First-principles data

[LDA] Mo-Ag compound MoAg8 [I4/mmm, no. 139] (remark: doubtful: the run may have ended in a false, metastable or unconverged electronic or spin state): net magnetization = 0.00 μB/atom
[r2SCAN] barium scandium fluoride BaSc2F8 [C2, no. 5]: E_hull = 23 meV/atom, cohesive energy = 5.80 eV per atom, theoretical density = 3.85 g/cm^3
[r2SCAN] La-Y-Pt compound La2YPt2 [P4/mbm, no. 127]: E_form = -1.04 eV per atom
[r2SCAN] L12 scandium trialuminide [Pm-3m, no. 221], dilute limit of Rh doping (remark: it replaces Al; with a chemical potential of -0.33 eV for the replaced atom): dissolution energy from the elemental solute = -1.68 eV
[the study of a defect (r²SCAN, along one configuration coordinate)] Mg2Si2As3P [C2, no. 5], substitutional germanium on the arsenic site: full width at half maximum of the defect emission at 300 K = 0.26 eV, Huang–Rhys parameter S of the defect center = 6.2
[PET-OMat-S (machine-learned potential)] Mg3Ir2ZnSi2 [P3m1] (remark: without LO-TO splitting): ω_max(Γ) = 364 cm⁻¹
[r²SCAN+rVV10] Fr2SeBr4Cl2 [I4/mmm, no. 139]: in-plane electron effective mass m*ab = 0.42 m_0, electron effective mass along c = 0.93 m_0
[r2SCAN] lead fluoride sulfate (Pb2(SO4)F2) [C2/c, no. 15]: splitting of the top two valence bands = 0.53 eV
[r²SCAN+rVV10] MoOCl2 [C2/m]: E_form = -1.57 eV per atom; vs experiment: formation enthalpy -126 kcal/mol, or -1.37 eV/atom (298 K)
[MS0] In4N3P [Cc]: volume = 17.9 A^3/atom
[r2SCAN] lithium bismuth selenide LiBiSe2 [R-3m, no. 166]: volume = 24.3 A^3/atom
[HSE06] actinium niobium oxide AcNbO4 [I4_1/a, no. 88]: calculated band gap = 6.05 eV
[r2SCAN] Ag-Zn-In compound Ag6Zn2In [C2/c, no. 15]: Ag 4d partial density of states at the Fermi level per eV per Ag atom = 0.039, Zn 3d partial density of states at the Fermi level per eV per Zn atom = 0.004, In 5s partial density of states at the Fermi level per eV per In atom = 0.12, In 5p partial density of states at the Fermi level per eV per In atom = 0.42
[r²SCAN+rVV10] cesium lanthanum plutonium selenide Cs2LaPuSe4 [P2/m, no. 10]: Pu spin moment magnitude (with SOC) = 4.66 Bohr magnetons, net spin moment with SOC = 4.85 μB per formula unit
[r2SCAN] PtBaSeO6 [P312, no. 149]: nearest-neighbour bond length d(Se–O) = 1.82 Å, nearest-neighbour bond length d(Pt–O) = 2.01 Å, nearest-neighbour bond length d(Ba–O) = 2.66 Å
[MACE-MPA-0 (machine-learned potential)] copper iron iodide Cu2FeI4 [I-42m, no. 121]: volume = 32.8 A^3/atom
[PBEsol] potassium lithium antimonide K2LiSb [R3m, no. 160] (remark: doubtful): mean clamped-ion dielectric constant = 7.386, orientationally averaged refractive index in the long-wavelength limit = 2.718
[r²SCAN+rVV10] HoSbBr6 [C2]: electron effective mass me* at 3° to [101] = 0.74 m_0, b-axis electron effective mass = 3.6 m_0, effective electron mass m*e (∥ [10−1]) = 4.6 m_0
[HSEsol] pyrite-type osmium ditelluride: calculated band gap = 0.48 eV
[r2SCAN] palladium tin telluride Pd4SnTe [Cmcm, no. 63]: calculated band gap = 0.00 eV
[HSE06] 3C-silicon carbide [F-43m, no. 216], substitutional chromium on the silicon site: FWHM at 300 K of the luminescence from electron capture by a centre of charge +1 = 0.42 eV
[r2SCAN] rubidium nickel arsenide Rb2NiAs2 [Cmcm, no. 63]: G-modulus = 12 GPa, Young's modulus of elasticity = 30 GPa
[HSE06+SOC] Ta2Li16ON8 [R-3, no. 148], free carriers (electrons): S (900 K, doping 1e+18 cm⁻³) = -687 μV/K, S (900 K, doping 1e+19 cm⁻³) = -489 μV/K, S (900 K, doping 1e+20 cm⁻³) = -292 μV/K, S (900 K, doping 1e+21 cm⁻³) = -110 μV/K
[HSE12+SOC] Sr-Au-Zn compound SrAuZn3 [Fmm2, no. 42]: mean density of states in a window of roughly ±0.4 eV centred on EF = 0.409 states/eV per atom